* ZrCdN2 (#166): r²SCAN cell volume V (hexagonal axes) 154.6 Å³, number of atoms in the cell 12
* VLi5OF5 (#123): HSE cell volume V 104.3 Å³, number of atoms in the cell 12
* ZnHgSeTe (#160): PBE+D3(BJ) cell volume V (hexagonal axes) 344.1 Å³, number of formula units Z 3
* AlCuNi (#107): GGA-PBEsol cell volume V (6 atoms) 70.04 Å³, volume per atom 11.67 Å³
* MnFeGe4 (I422): MACE-MPA-0 (machine-learned potential) cell volume V (12 atoms) 180.4 Å³
* SnS2 (#58): DFT-LDA cell volume V 139.4 Å³, number of atoms in the cell 6
* ScB3N4 (Pmm2): rev-vdW-DF2 cell volume V (Z = 1) 84.95 Å³
* Bi2YSbS6 (#8): PBE+D3(BJ) cell volume V (20 atoms) 497.9 Å³
* Sc3RuZn2 (Cmmm): r²SCAN cell volume V (12 atoms) 212.8 Å³
* Zn2HgCd3Se6 (#8): PET-OMat-S (machine-learned potential) cell volume V (24 atoms) 667.1 Å³
* LiNbO3-type TiMgO3 (#161): GGA-PBEsol cell volume V (hexagonal axes, Z = 6) 304.7 Å³, volume per atom 10.16 Å³
* FeTh2Si3 (#191): r2SCAN+rVV10 cell volume V (12 atoms) 239.3 Å³